Simulation summary

Task: estimate the r²SCAN+rVV10 result for SrRaPo2 (R-3m, rhombohedral).
Answer: E above hull 13 meV per atom, cohesive energy (E_coh) 3.87 eV per atom, mass density 6.85 g/cm³ and ΔEf with SOC -1.648 eV per atom